DFT results

[PBEsol+DMFT] Co₂NiPd in I4̄m2: Sommerfeld coefficient γ = 149.88 mJ/(mol K²)
[r2SCAN meta-GGA] BaBe₂N₂ in I4/mcm: lattice vibrational entropy at 50 K = 7.5 J/(mol K), lattice vibrational entropy at 100 K = 25.0 J/(mol K), lattice vibrational entropy at 200 K = 57.0 J/(mol K), lattice vibrational entropy at 298 K = 84.5 J/(mol K), lattice vibrational entropy at 600 K = 151.5 J/(mol K), lattice vibrational entropy at 1000 K = 209.5 J/(mol K)
[r2SCAN meta-GGA] MgNi₈Zr₃ in R3m: E_hull = 17 meV atom⁻¹, cohesive energy of the solid = 5.06 eV/atom, electronic DOS g(E_F) = 0.67 per eV per atom, band-structure Sommerfeld coefficient γ_band = 19.0 mJ/(mol K²), D_calc = 7.89 g/cm^3
[r2SCAN meta-GGA] Ga₆NZr₁₀ in P3̄1m: E_hull = 7 meV atom⁻¹, cohesive energy of the solid = 5.42 eV/atom, electronic DOS g(E_F) = 0.87 per eV per atom, band-structure Sommerfeld coefficient γ_band = 35.0 mJ/(mol K²), D_calc = 6.91 g/cm^3
[r2SCAN meta-GGA] Cr₂IrNi in P4/mmm: E_hull = 0.0 meV atom⁻¹, cohesive energy of the solid = 4.83 eV/atom, electronic DOS g(E_F) = 0.72 per eV per atom, band-structure Sommerfeld coefficient γ_band = 6.80 mJ/(mol K²), D_calc = 11.72 g/cm^3, ΔE_f with SOC = -0.139 eV/atom
[PBEsol+DMFT] AgIn2NiBiSb in C2: Sommerfeld coefficient γ = 7.680 mJ/(mol K²)
[r2SCAN meta-GGA] SmCr2Si2 in I4/mmm: E_hull = 0.0 meV atom⁻¹, electronic DOS g(E_F) = 0.42 per eV per atom, band-structure Sommerfeld coefficient γ_band = 4.90 mJ/(mol K²), D_calc = 5.89 g/cm^3, net non-4f magnetic moment = 0.00 μB per formula unit
[r2SCAN meta-GGA] Ni₅Al₃ with 3/15 of the Ni sublattice occupied by Co: ΔV/V on formation from the elements = -10.4 %, ΔH_f = -0.499 eV/atom, ΔE vs. competing phases = 0.035 eV/atom